With optB88-vdW, we obtain for Pb3 Se1 Te2 [Immm, no. 71] a unit cell volume of 408.6 Å³ and a number of atoms in the cell of 12.
Calculations on Co1 Cu2 O7 Ra2 Y1 [Pmmm, no. 47] with r2SCAN+U yield a unit cell volume of 182.1 Å³ and a number of atoms in the cell of 13.
Calculations on Cs1 H6 Ir1 Pb1 [P3m1, no. 156] with LDA yield a unit cell volume (9 atoms) of 128.1 Å³.
Calculations on Ti3Ni [P4/mmm] with r2SCAN+rVV10 yield a unit cell volume of 59.93 Å³, a number of formula units Z of 1 and a volume per atom of 14.98 Å³.
Calculations on Bi1 I2 Na1 S1 [Cmcm, no. 63] with r²SCAN yield a unit cell volume (20 atoms) of 650.0 Å³.
Calculations on O6 Ra1 Re2 [Cmmm, no. 65] with r²SCAN yield a unit cell volume (Z = 2) of 253.4 Å³.
Calculations on hexagonal close-packed rhenium with PET-MAD-S 1.6 (machine-learned potential) yield a unit cell volume of 29.45 Å³, a number of atoms in the cell of 2 and a volume per atom of 14.73 Å³.
With LAK, we obtain for Au1 Cu1 Mg1 Y1 [F-43m, no. 216] a unit cell volume of 322.8 Å³ and a number of atoms in the cell of 16.
Calculations on O7 Si1 Y2 Zr1 [Cm, no. 8] with r2SCAN+rVV10 yield a unit cell volume of 318.0 Å³ and a number of atoms in the cell of 22.
Calculations on Au2 Rh6 Ta1 [Immm, no. 71] with r²SCAN yield a unit cell volume (Z = 2) of 268.5 Å³.
With PBEsol, we obtain for Au3 In3 Ni4 [P2/m, no. 10] a unit cell volume (10 atoms) of 163.5 Å³ and a volume per atom of 16.35 Å³.
With PET-OMAD-S (machine-learned potential), we obtain for As2 Ga3 N1 [Imm2, no. 44] a unit cell volume of 218.5 Å³, a number of atoms in the cell of 12 and a volume per atom of 18.21 Å³.
Calculations on lukechangite Na$_3$Ce$_2$C$_4$O$_{12}$F with PBEsol yield a unit cell volume (44 atoms) of 499.7 Å³ and a volume per atom of 11.36 Å³.
With MACE-MPA-0 (machine-learned potential), we obtain for Ba1 Mo1 Se3 [P6$_3$/mmc, no. 194] a unit cell volume of 253.8 Å³ and a number of atoms in the cell of 10.
Calculations on Tl3AsSe3 [R3m] with revTPSS yield a unit cell volume (hexagonal axes, Z = 3) of 600.8 Å³ and a volume per atom of 28.61 Å³.
With LDA, we obtain for hcp cobalt [P6$_3$/mmc, no. 194] a unit cell volume of 19.98 Å³, a number of atoms in the cell of 2 and a volume per atom of 9.989 Å³.
With r2SCAN+rVV10, we obtain for Li2 S4 Sn1 Zn1 [Pmn2$_1$, no. 31] a unit cell volume of 336.0 Å³, a number of formula units Z of 2 and a volume per atom of 21.00 Å³.
With PBE+D3(BJ), we obtain for cobalt tetraphosphide [Immm, no. 71] a unit cell volume of 139.9 Å³ and a number of atoms in the cell of 10.
Calculations on Ag2 Al1 Ga1 O4 [R-3m, no. 166] with GAM yield a unit cell volume (hexagonal axes) of 297.3 Å³ and a number of atoms in the cell of 24.
Calculations on lead(II) oxide [Pmn2$_1$, no. 31] with rev-vdW-DF2 yield a unit cell volume (4 atoms) of 77.24 Å³ and a volume per atom of 19.31 Å³.
With PET-OMat-S (machine-learned potential), we obtain for Fe3 Ga1 Sc2 [P6$_3$/mmc, no. 194] a unit cell volume of 177.4 Å³, a number of atoms in the cell of 12 and a volume per atom of 14.78 Å³.
With PET-MAD-S 1.6 (machine-learned potential), we obtain for Cu1 F3 Sr1 [P2/m, no. 10] (remark: doubtful: it relaxed to a cell whose proportions differ from the given one's by over 8%) a unit cell volume (Z = 1) of 96.62 Å³.
With r2SCAN+rVV10, we obtain for Se2 Si1 Te2 [R-3m, no. 166] a unit cell volume (hexagonal axes, Z = 3) of 404.8 Å³.
With PBE, we obtain for Mg1 O2 Zn1 [R-3m, no. 166] a unit cell volume (hexagonal axes) of 121.2 Å³, a number of atoms in the cell of 12 and a volume per atom of 10.10 Å³.
Calculations on Ag1 Mg4 Ti1 [P4/mmm, no. 123] with PET-MAD-S 1.6 (machine-learned potential) yield a unit cell volume (6 atoms) of 118.7 Å³.
With LDA, we obtain for 1T-palladium diselenide a unit cell volume (Z = 1) of 57.73 Å³ and a volume per atom of 19.24 Å³.
With PBEsol, we obtain for cubic calcium titanate a unit cell volume (Z = 1) of 56.54 Å³.
With MS-PBEl, we obtain for Sc2FeAl4Si2 [I4/mmm] a unit cell volume of 302.3 Å³ and a number of atoms in the cell of 18.
With r2SCAN+rVV10, we obtain for SnNbSe4 [P312] a unit cell volume of 1838 Å³ and a number of atoms in the cell of 72.
With PBE, we obtain for Au1 Pd4 Sc1 Zn2 [R-3m, no. 166] a unit cell volume (hexagonal axes, Z = 3) of 381.6 Å³.
With r²SCAN, we obtain for Fe8 Nb3 Sc1 [R3m, no. 160] a unit cell volume (hexagonal axes, Z = 3) of 499.3 Å³.
With PBEsol, we obtain for Si3 Sn2 [Imm2, no. 44] a unit cell volume of 504.9 Å³ and a number of formula units Z of 4.